Simulation summary

With r²SCAN-L, we obtain for CsRbZn2Bi2 (P4mm) a unit cell volume of 207.8 Å³ and a number of formula units Z of 1. With r2SCAN, we obtain for Mg3Cu4Al7 (C2/m) a unit cell volume of 450.0 Å³ and a number of atoms in the cell of 28. Calculations on Mg3VNi4 (R-3m) with PBEsol yield a cell volume V (hexagonal axes, Z = 3) of 314.3 Å³. With HSE06, we obtain for SrCaSn2O6 (Pmc21) a unit cell volume of 255.8 Å³ and a number of atoms in the cell of 20. With PET-OMAD-S (machine-learned potential), we obtain for K2PdS2 (Immm) a volume of the conventional unit cell of 235.2 Å³ and a number of atoms in the cell of 10. Calculations on MnCuAs (Pmm2) with PBE yield a unit cell volume (6 atoms) of 89.91 Å³. Calculations on MoSeS (C2/m) with LDA yield a unit cell volume of 441.1 Å³ and a number of atoms in the cell of 24. Calculations on Nb3MoC2N2 (Pmm2) with PBEsol yield a unit cell volume (8 atoms) of 85.27 Å³ and a volume per atom of 10.66 Å³.